{"compound": "V₂O₅", "space_group": "No. 12", "system": "Ti_V, reservoirs: phases into which the host would decompose", "method": "r2SCAN+rVV10 with HSE06 band edges", "formation energy with Fermi level in mid gap [eV]": 1.75}
{"compound": "Y₃Rh₇As₄", "space_group": "No. 12", "method": "r²SCAN", "volume [Å³/atom]": 16.8}
{"compound": "La₂RhAgAu", "space_group": "No. 11", "method": "r²SCAN", "reflectance (450 nm) [%]": 49, "reflectance (550 nm) [%]": 48, "reflectance (633 nm) [%]": 50, "reflectance (650 nm) [%]": 51}
{"compound": "Sc8TeSe7", "space_group": "C2/m", "method": "PET-MAD-S 1.6 (machine-learned potential)", "formation energy [eV/atom]": -1.76}
{"compound": "PbZrO₃", "space_group": "No. 38", "system": "-0.75% [001] uniaxial strain", "method": "HSE", "computed smallest direct gap [eV]": 3.985, "hole mass (harmonic mean over directions) [m_e]": 0.564, "energy relative to the unstrained cell [meV/atom]": 0.373, "uniaxial stress, positive in tension [GPa]": -1.102}
{"compound": "In₆Al₂Sb₅As₃", "space_group": "No. 8", "method": "PET-OMat-S (machine-learned potential)", "formation energy [eV/atom]": -0.17}
{"compound": "Zr₂NiIr", "space_group": "No. 31", "method": "r²SCAN", "bulk modulus [GPa]": 163}
{"compound": "BaYMgNbO₆", "space_group": "No. 1", "method": "HSE", "computed band gap [eV]": 5.02}
{"compound": "MoAl₅", "space_group": "No. 182", "method": "AM05", "remark": "doubtful: it includes the strain energy of another functional's geometry", "formation energy [eV/atom]": -0.24}
{"compound": "Mg₂ScTi₃S₈", "space_group": "No. 166", "method": "HSE", "computed least direct gap [eV]": 1.69}
{"compound": "Ca₂MnRh₄As₃", "space_group": "No. 115", "method": "r²SCAN", "resistivity times mean free path along worst axis [×10⁻¹⁶ Ω m²]": 76.7}
{"compound": "Pb₂RhF₈", "space_group": "No. 2", "method": "HSE", "computed band gap [eV]": 1.74}
{"compound": "melt-quenched amorphous SiC₀.₆₆₇ (mass density 2.417 g cm⁻³)", "method": "r2SCAN+rVV10", "remark": "a learned potential made the glass", "Cahill-Pohl minimum thermal conductivity at 300 K [W/(m K)]": 1.3, "Cahill-Pohl minimum thermal conductivity at high temperature [W/(m K)]": 1.8, "longitudinal speed of sound [km/s]": 8.70, "transverse speed of sound [km/s]": 5.52}
{"compound": "InSn₂Se₃", "space_group": "No. 139", "method": "r2SCAN+rVV10", "volume [Å³/atom]": 26.2}
{"compound": "Au5Ag", "space_group": "Cmmm", "system": "-1% uniaxial strain along [010]", "method": "EAM (force field)", "lowest optical phonon at the zone centre (negative if imaginary) [cm⁻¹]": 72.86}
{"compound": "K₃Ir₂O₆", "space_group": "No. 148", "system": "Ba_K, 1 in every 12 substituted", "method": "r²SCAN", "lattice constant a [Å]": 10.81, "lattice constant c [Å]": 10.61, "mean distance from the doped site to its 6 nearest neighbours [Å]": 2.683, "change in volume per atom [%]": 0.095}
{"compound": "ilmenite-type ZnSnO₃", "space_group": "No. 148", "system": "Li_Zn", "method": "HSE", "remark": "further charges may be stable", "transition level above valence band (0/-1) [eV]": 0.64, "transition level below conduction band (0/-1) [eV]": 2.71}
{"compound": "Mo3WO12", "space_group": "Cm", "method": "r²SCAN", "lowest optical phonon at the zone centre (negative if imaginary) [cm⁻¹]": -60.52, "mean electronic relative permittivity": 5.131, "long-wavelength refractive index (mean over directions)": 2.265}
{"compound": "Mn2PdTe4", "space_group": "Fd-3m", "method": "r2SCAN+rVV10", "net magnetic moment [μB/atom]": 0.93}
{"compound": "ZrNb3Fe8", "space_group": "R3m", "method": "r²SCAN", "electrons per atom (filled shells, Zr 4d)": 3.2, "band centre from the Fermi level (filled shells, Zr 4d) [eV]": -2.48, "electrons per atom (filled shells, Nb 4d)": 4.3, "band centre from the Fermi level (filled shells, Nb 4d) [eV]": -2.24, "electrons per atom (filled shells, Fe 3d)": 6.7, "band centre from the Fermi level (filled shells, Fe 3d) [eV]": -2.64}
{"compound": "CoSbO4", "space_group": "Cmmm", "method": "r2SCAN+U", "formation energy [eV/atom]": -1.42}
{"compound": "ZnFeSi₄O₁₀", "space_group": "No. 130", "method": "r2SCAN+U shifted to the HSE06 gap", "onset of direct absorption at 1 per μm [eV]": 5.54, "computed onset above band gap [eV]": 1.29, "onset of direct absorption at 10 per μm [eV]": 5.91, "direct absorption at 589 nm [per μm]": 0.00, "efficiency of an ideal solar cell 0.5 μm thick by direct absorption [%]": 0.0}
{"compound": "MoAu3Zn2", "space_group": "P4/mmm", "system": "on the lattice of MoRh3Zn2", "method": "DFT-LDA", "density of states within about 0.2 eV of the Fermi level [states/eV per atom]": 0.411}
{"compound": "CdHgZn₂Te₃Se", "space_group": "No. 8", "method": "r2SCAN+D4", "remark": "doubtful: it includes the strain energy of another functional's geometry", "energy of mixing from CdHgZn2Te4 and CdHgZn2Se4 in the Cm structure [meV/atom]": 9.213}
{"compound": "K₂Li₃FeO₄", "space_group": "No. 14", "method": "r2SCAN+U", "mean on site force constant (K) [N/m]": 50, "mean on site force constant (Li) [N/m]": 83, "mean on site force constant (Fe) [N/m]": 362, "mean on site force constant (O) [N/m]": 156}
{"compound": "Co3Ni", "space_group": "Pmmn", "method": "SevenNet-l3i5 (machine-learned potential)", "remark": "without LO-TO splitting", "highest zone-center phonon frequency [cm-1]": 283}
{"compound": "hexagonal V₂AlC(0001) on monoclinic TiS₃(001)", "method": "r2SCAN+rVV10", "remark": "this method failed a lab check: work of separation", "work of separation [J/m²]": 3.68}
{"compound": "Li₉Ca₂AlNF₁₃", "space_group": "No. 107", "method": "r²SCAN", "formation energy [eV/atom]": -3.26}
{"compound": "YNbIr₂Sb₂", "space_group": "No. 31", "method": "r²SCAN", "elastic constant (C11) [GPa]": 243, "elastic constant (C12) [GPa]": 96.1, "elastic constant (C13) [GPa]": 101, "elastic constant (C22) [GPa]": 220, "elastic constant (C23) [GPa]": 92.7, "elastic constant (C33) [GPa]": 238}
{"compound": "Cs₂K₂ZnBi₂", "space_group": "No. 166", "method": "r2SCAN shifted to the HSE06 gap+SOC", "refractive index at 589 nm (across c)": 2.77, "refractive index at 589 nm (along c)": 3.79}
{"compound": "LaAsO₄", "space_group": "No. 141", "method": "r²SCAN", "mean Bader basin volume (La) [Å³]": 17.8, "mean Bader basin volume (As) [Å³]": 7.8, "mean Bader basin volume (O) [Å³]": 16.1}
{"compound": "TaNbTiSi₆", "space_group": "No. 3", "method": "r2SCAN+SOC", "density of states within about 0.2 eV of the Fermi level [states/eV per atom]": 0.234}